| Formula | Space group | Theory | Result |
|---|---|---|---|
| CaHfIr2Zr | I-4m2 | r²SCAN | energy above the convex hull 26 meV per atom; E_coh per atom 6.48 eV/atom; electronic density of states at the Fermi level N(EF) 0.68 per eV per atom; band-structure Sommerfeld coefficient γ_band 8.05 mJ/(mol K²); mass per unit volume 10.4 g/cm3; formation energy per atom including spin-orbit coupling -0.802 eV/atom |
| BaSe2Y | R-3m | r²SCAN+rVV10 | energy above the convex hull 6 meV per atom; E_coh per atom 5.21 eV/atom; electronic density of states at the Fermi level N(EF) 0.39 per eV per atom; band-structure Sommerfeld coefficient γ_band 3.68 mJ/(mol K²); mass per unit volume 5.57 g/cm3 |
| monophosphate tungsten bronze O14PW4 | - | r²SCAN | energy above the convex hull 0.0 meV per atom; E_coh per atom 6.29 eV/atom; electronic density of states at the Fermi level N(EF) 0.11 per eV per atom; band-structure Sommerfeld coefficient γ_band 4.8 mJ/(mol K²); mass per unit volume 6.30 g/cm3; formation energy per atom including spin-orbit coupling -2.328 eV/atom |
| Au5SrY4 | P4/mmm | r²SCAN | energy above the convex hull 45 meV per atom; E_coh per atom 4.42 eV/atom; electronic density of states at the Fermi level N(EF) 0.55 per eV per atom; band-structure Sommerfeld coefficient γ_band 12.9 mJ/(mol K²); mass per unit volume 9.92 g/cm3; formation energy per atom including spin-orbit coupling -0.911 eV/atom |
| Au4Ba3Bi4 | Immm | r²SCAN+rVV10 | energy above the convex hull 73 meV per atom; E_coh per atom 3.61 eV/atom; electronic density of states at the Fermi level N(EF) 0.22 per eV per atom; band-structure Sommerfeld coefficient γ_band 5.7 mJ/(mol K²); mass per unit volume 9.87 g/cm3; formation energy per atom including spin-orbit coupling -0.658 eV/atom |
| Ca6GaIn5 | Cmmm | r²SCAN | energy above the convex hull 21 meV per atom; E_coh per atom 2.83 eV/atom; electronic density of states at the Fermi level N(EF) 0.42 per eV per atom; band-structure Sommerfeld coefficient γ_band 11.8 mJ/(mol K²); mass per unit volume 4.43 g/cm3 |
| BaCuNi | P21/m | r²SCAN+rVV10 | energy above the convex hull 70 meV per atom; E_coh per atom 3.70 eV/atom; electronic density of states at the Fermi level N(EF) 0.65 per eV per atom; band-structure Sommerfeld coefficient γ_band 4.59 mJ/(mol K²); mass per unit volume 5.10 g/cm3 |
| Pd2Si2Sm | I4/mmm | r²SCAN | energy above the convex hull 0.0 meV per atom; electronic density of states at the Fermi level N(EF) 0.41 per eV per atom; band-structure Sommerfeld coefficient γ_band 4.90 mJ/(mol K²); mass per unit volume 8.02 g/cm3 |
| La3Ni6P5 | Pmmn | r²SCAN | energy above the convex hull 87 meV per atom; E_coh per atom 5.05 eV/atom; electronic density of states at the Fermi level N(EF) 0.67 per eV per atom; band-structure Sommerfeld coefficient γ_band 22.0 mJ/(mol K²); mass per unit volume 6.87 g/cm3 |
| CoTiV2 | Immm | r²SCAN | energy above the convex hull 71 meV per atom; E_coh per atom 4.82 eV/atom; electronic density of states at the Fermi level N(EF) 0.89 per eV per atom; band-structure Sommerfeld coefficient γ_band 8.40 mJ/(mol K²); mass per unit volume 6.53 g/cm3 |
| TiIr4Zn3 | I4/mmm | r²SCAN | energy above the convex hull 31 meV per atom; E_coh per atom 5.21 eV/atom; electronic density of states at the Fermi level N(EF) 0.33 per eV per atom; band-structure Sommerfeld coefficient γ_band 6.24 mJ/(mol K²); mass per unit volume 15.27 g/cm3; formation energy per atom including spin-orbit coupling -0.493 eV/atom |
| Mo6S4Se4Sr | P1 | r²SCAN | energy above the convex hull 0.0 meV per atom; E_coh per atom 4.80 eV/atom; electronic density of states at the Fermi level N(EF) 0.20 per eV per atom; band-structure Sommerfeld coefficient γ_band 7.0 mJ/(mol K²); mass per unit volume 5.94 g/cm3 |
| Ge4La3Ni4 | Immm | r²SCAN | energy above the convex hull 0.0 meV per atom; E_coh per atom 4.91 eV/atom; electronic density of states at the Fermi level N(EF) 0.76 per eV per atom; band-structure Sommerfeld coefficient γ_band 19.7 mJ/(mol K²); mass per unit volume 7.35 g/cm3 |
| ZrNbMn2 | I4/mmm | r²SCAN | energy above the convex hull 127 meV per atom; E_coh per atom 4.65 eV/atom; electronic density of states at the Fermi level N(EF) 0.49 per eV per atom; band-structure Sommerfeld coefficient γ_band 4.60 mJ/(mol K²); mass per unit volume 7.03 g/cm3 |
| Al3Au4La2 | Cmce | r²SCAN | energy above the convex hull 116 meV per atom; E_coh per atom 4.32 eV/atom; electronic density of states at the Fermi level N(EF) 0.48 per eV per atom; band-structure Sommerfeld coefficient γ_band 10.17 mJ/(mol K²); mass per unit volume 10.15 g/cm3; formation energy per atom including spin-orbit coupling -0.749 eV/atom |
| C4Hf4Zr | I4/m | r²SCAN | energy above the convex hull 28 meV per atom; E_coh per atom 7.83 eV/atom; electronic density of states at the Fermi level N(EF) 0.21 per eV per atom; band-structure Sommerfeld coefficient γ_band 4.50 mJ/(mol K²); mass per unit volume 11.21 g/cm3; formation energy per atom including spin-orbit coupling -0.984 eV/atom |